Simulation summary

formula & space group & theory & remark & result \\
\hline
K2AsF5 & No. 107 & DFT-r2SCAN & - & unit cell volume 269.6 Å³; number of formula units Z 2 \\
CaPdCd & No. 62 & DFT-r2SCAN & - & unit cell volume 267.7 Å³; number of formula units Z 4; volume per atom 22.31 Å³ \\
Pt3Ni3GeSi2 & No. 119 & DFT-PBE & - & conventional cell volume 266.1 Å³; number of atoms in the cell 18; volume per atom 14.78 Å³ \\
TiMoCo4 & F-43m & EAM (force field) & - & volume of the conventional unit cell (Z = 4) 313.9 Å³; volume per atom 13.08 Å³ \\
SiCO4 & No. 1 & MACE-MPA-0 (machine-learned potential) & - & unit-cell volume 149.9 Å³; number of formula units Z 2; volume per atom 12.49 Å³ \\
Li2EuGeS4 & I-42m & r²SCAN+D3 & - & volume of the unit cell 321.0 Å³; number of formula units Z 2 \\
half-Heusler HfIrAs & - & SCAN & - & volume of the unit cell (Z = 4) 220.0 Å³ \\
suredaite (PbSnS3) & - & PET-OMat-S (machine-learned potential) & - & conventional cell volume (Z = 4) 503.8 Å³; volume per atom 25.19 Å³ \\
NaAgGa2Te4 & I-4 & DFT-HSE06 & - & unit cell volume (Z = 2) 521.9 Å³ \\
SnSiO4 & No. 82 & mBEEF & - & conventional cell volume 217.2 Å³; number of formula units Z 2 \\
gamma TiAl & - & DFT-r2SCAN & - & cell volume V 32.13 Å³; number of formula units Z 1 \\
Ba2LaTaO6 & No. 148 & vdW-DF & - & conventional cell volume (hexagonal axes) 513.2 Å³; number of atoms in the cell 30; volume per atom 17.11 Å³ \\
Ca2RuIrO6 & P21/c & DFT-r2SCAN & - & conventional cell volume (Z = 2) 227.4 Å³; volume per atom 11.37 Å³ \\
half-Heusler ScNiBi & - & MACE-MPA-0 (machine-learned potential) & - & conventional cell volume (12 atoms) 245.6 Å³ \\
BaCaZr2O6 & No. 44 & rigid-ion Morse (force field) & - & cell volume V (20 atoms) 280.7 Å³ \\
Hf5FeCo4 & No. 123 & DFT-r2SCAN & - & unit cell volume 158.4 Å³; number of formula units Z 1 \\
Ba4GeBr4 & No. 215 & DFT-PBEsol & - & unit cell volume (9 atoms) 414.1 Å³ \\
YAlI & No. 164 & rev-vdW-DF2 & - & unit cell volume (6 atoms) 177.5 Å³ \\
AgSc2O2(PO4) & No. 4 & r²SCAN+rVV10 & - & conventional cell volume 234.0 Å³; number of formula units Z 2 \\
TaW2 & No. 69 & DFT-r2SCAN & - & unit cell volume (12 atoms) 197.6 Å³ \\
Pb4C3Ge & No. 38 & DFT-r2SCAN & - & unit-cell volume 351.0 Å³; number of formula units Z 2; volume per atom 21.94 Å³ \\
chalcopyrite MgSnAs2 & No. 122 & vdW-DF & - & conventional cell volume 484.5 Å³; number of formula units Z 4; volume per atom 30.28 Å³ \\
V5MnSi2 & No. 115 & DFT-r2SCAN & - & volume of the conventional unit cell (8 atoms) 98.65 Å³ \\
Ag2Te & I4/mmm & DFT (LDA) & doubtful: it relaxed to a cell whose proportions differ from the given one's by over 8% & volume of the unit cell (Z = 2) 140.1 Å³ \\